First-principles data

Ga2Ti2O7 (space group C2/m) by HSE06+BSE → Eb (lowest direct exciton) 0.926 eV, lowest bright exciton energy 3.987 eV, n at 589 nm including e–h interaction 2.133
Na2CsBN2 (space group No. 139) by HSE06+BSE → Eb (lowest direct exciton) 0.628 eV, n at 589 nm including e–h interaction 2.058
Sc2Se3 (scandium(III) selenide) (space group No. 164), nanosheet, thickness 1 layer by HSE06+BSE → Eb (lowest direct exciton) 0.517 eV, lowest bright exciton energy 2.320 eV
BaSrO4 (barium strontium oxide) (space group No. 12) by G0W0+BSE → Eb (lowest direct exciton) 2.017 eV, reflectance (589 nm) 7.970 %, n(589 nm) 1.787
SiO2 (space group P6222), +2.4% uniaxial strain along [0001] by G0W0+BSE → Eb (lowest direct exciton) 1.141 eV, n at 589 nm including e–h interaction 1.525 [experiment: unstrained SiO2 (high (β) quartz, P6222): refractive index 1.54 (at 589 nm, average over directions, high-temperature form); unstrained SiO2 (α-quartz, P3121): exciton binding energy 0.6 eV (single crystal, approximate, absorption edge minus first exciton peak)]
CS2 (carbon disulfide) (space group No. 136), at 3 GPa by HSE06+BSE → Eb (lowest direct exciton) 1.289 eV, lowest bright exciton energy 2.171 eV
monoclinic benzene (C6H6), at 0.5 GPa by HSE06+BSE → Eb (lowest direct exciton) 2.039 eV, n at 589 nm including e–h interaction 1.918
GaNa3P2O8 (space group No. 12) by HSE06+BSE → Eb (lowest direct exciton) 0.938 eV, n at 589 nm including e–h interaction 1.698
NaK2GeOF5 (space group No. 107) by HSE06+BSE → Eb (lowest direct exciton) 1.878 eV, lowest bright exciton energy 3.467 eV, n at 589 nm including e–h interaction 1.558
Si2H7NS (space group No. 9) by HSE06+BSE → Eb (lowest direct exciton) 0.547 eV, n at 589 nm including e–h interaction 2.126
AlI2Br (space group No. 12) by HSE06+BSE → Eb (lowest direct exciton) 1.339 eV, lowest bright exciton energy 3.199 eV, n at 589 nm including e–h interaction 2.009
ferroelectric LiNbO3 (space group R3c), +2.4% uniaxial strain along [0001], other dimensions held by G0W0+BSE → Eb (lowest direct exciton) 0.739 eV, lowest bright exciton energy 5.086 eV, n at 589 nm including e–h interaction 2.265 [experiment: unstrained LiNbO3 (R3c): refractive index 2.31]